First-principles data

- Ca2Pt3Si [R-3m]: DFT-r2SCAN unit cell volume (hexagonal axes, Z = 3) 322.5 Å³